monoclinic CsV₄O₈ [Cm] by PBE+U => magnetic moment per formula unit 5.00 μB
hexagonal Os₄HgPb [P-6m2] by SCAN (remark: another spin order may be lower) => magnetic moment per formula unit 2.11 μB
rhombohedral Zr₂PSe₂ [R-3m] by r2SCAN+rVV10 => magnetic moment per formula unit 0.00 μB
cubic Rb₂CuInCl₆ [Fm-3m] by r2SCAN+rVV10 => magnetic moment per formula unit 0.00 μB
Sr16InRh7Ta8O48 [I4/m] by r2SCANh => magnetic moment per formula unit 0.00 μB
Ni3Fe [R-3m] by r²SCAN => magnetic moment per formula unit 4.89 μB
monoclinic LiOsO₃ [C2/m] by r²SCAN => magnetic moment per formula unit 0.00 μB
La5RuAg4 [P4/mmm] by r²SCAN => magnetic moment per formula unit 0.38 μB
SbSiSe3 [P-31m] by HSE06+D3 => magnetic moment per formula unit 0.00 μB
triclinic KBOF₃ [P-1] by r2SCAN+rVV10 => magnetic moment per formula unit 0.00 μB
hexagonal AgZnBSe₃ [P6₃/m] by r2SCAN+rVV10 => magnetic moment per formula unit 0.00 μB
CoPdAs4 [P2/m] by r²SCAN => magnetic moment per formula unit 0.00 μB
Pb4Al2O7 [P-3m1] by HSE06 => magnetic moment per formula unit 0.00 μB
cubic RhCoHgAl [F-43m] by SOGGA => magnetic moment per formula unit 0.21 μB
CsLaMo2O8 [C2/c] by HSE06 => magnetic moment per formula unit 0.00 μB
orthorhombic WTi₂VSe₈ [Cmm2] by r²SCAN (remark: another spin order may be lower) => magnetic moment per formula unit 2.76 μB